First-principles data

Compound & Space group & Case & Theory & Lifetime of electrons at 2 eV by G0W0 from PBEsol [fs] & Inelastic mean free path of electrons at 2 eV by G0W0 from PBEsol [nm] & Lifetime of holes at 2 eV by G0W0 from PBEsol [fs] & Inelastic mean free path of holes at 2 eV by G0W0 from PBEsol [nm] & Inelastic mean free path of electrons at 5 eV by G0W0 from PBEsol [nm] \\
\hline
magnesium aluminum boride MgAlB4 & P6/mmm & start: PBEsol & G0W0 from PBEsol & 13.2 & 14.8 & 9.8 & 9.3 & 3.3 \\